Calculations on NaLiHgTe2 (I-4m2) with MS0 yield a unit-cell volume of 286.1 Å³ and a number of atoms in the cell of 10.
With PET-OMat-S (machine-learned potential), we obtain for RbScSbH (P3m1) a unit cell volume (Z = 1) of 129.2 Å³.
Calculations on zirconium(IV) fluoride (P2/c) with r2SCAN+D3(BJ) yield a cell volume V (10 atoms) of 120.5 Å³ and a volume per atom of 12.05 Å³.
Calculations on G-phase Mg₆Ni₁₆Si₇ with PBE yield a unit-cell volume of 1438 Å³ and a number of formula units Z of 4.
With r2SCAN+U, we obtain for vanadium(IV) oxide(B) a cell volume of 273.1 Å³, a number of atoms in the cell of 24 and a volume per atom of 11.38 Å³.
Calculations on Ga₂B₄As₃Sb₃ (P3m1) with MACE-MPA-0 (machine-learned potential) yield a cell volume V (Z = 1) of 232.5 Å³ and a volume per atom of 19.38 Å³.
With r²SCAN, we obtain for TiMoSiC₃ (P3m1) a unit-cell volume (12 atoms) of 145.1 Å³.
Calculations on NiZrSe₅ (Pmn2₁) with r2SCAN+rVV10 yield a conventional cell volume (Z = 10) of 1503 Å³ and a volume per atom of 21.47 Å³.
With r²SCAN, we obtain for Sn₃CuAu₂ (R3̄c) a unit-cell volume (hexagonal axes) of 778.6 Å³ and a number of atoms in the cell of 36.
Calculations on yttrium orthoniobate (Cmmm) with PBEsol yield a volume of the conventional unit cell of 157.1 Å³, a number of atoms in the cell of 12 and a volume per atom of 13.09 Å³.
Calculations on Ba₃ZnO₄ (Amm2) with MS1 yield a volume of the conventional unit cell (Z = 2) of 355.6 Å³.
With r²SCAN, we obtain for TiVSn₂O₈ (Immm) a unit cell volume (Z = 2) of 266.2 Å³.
With PBEsol, we obtain for Mg₃WP₃ (Cmcm) a volume of the conventional unit cell of 504.1 Å³, a number of formula units Z of 4 and a volume per atom of 18.00 Å³.
Calculations on In₂SeS (P6̄m2) with SevenNet-l3i5+D3(BJ) (machine-learned potential) yield a cell volume V of 224.8 Å³, a number of atoms in the cell of 8 and a volume per atom of 28.09 Å³.
Calculations on ScIr₂Al (Fm3̄m) with LDA yield a volume of the unit cell of 230.3 Å³, a number of atoms in the cell of 16 and a volume per atom of 14.39 Å³.
Calculations on GeMoO4 (Cmmm) with HSE06 yield a cell volume of 243.4 Å³ and a number of formula units Z of 4.
With AM05, we obtain for La₂Ni₂SnSiAs₂ (P4mm) a unit cell volume of 166.4 Å³ and a number of atoms in the cell of 8.
Calculations on Mg3Pd2Te7 (P-3m1) with r2SCAN+rVV10 yield a unit cell volume of 606.5 Å³ and a number of formula units Z of 2.
Calculations on TlAlNAs (R3m) with r²SCAN yield a cell volume (hexagonal axes) of 455.9 Å³ and a number of formula units Z of 6.
With PBE, we obtain for InTe₂ (P3̄m1) a cell volume (3 atoms) of 92.42 Å³ and a volume per atom of 30.81 Å³.
With r²SCAN, we obtain for Ti₄IrAl₅ (P4/mmm) a conventional cell volume of 156.8 Å³, a number of formula units Z of 1 and a volume per atom of 15.68 Å³.
Calculations on Hf₂TaSe₄Te₂ (P3m1) with r2SCAN+D3(BJ) yield a volume of the conventional unit cell (9 atoms) of 232.6 Å³.
With PBEsol, we obtain for germanium(IV) oxide (Fddd) a unit cell volume of 252.6 Å³ and a number of formula units Z of 8.
Calculations on TiRh2Si (I4/mmm) with PBEsol yield a cell volume V (8 atoms) of 107.4 Å³.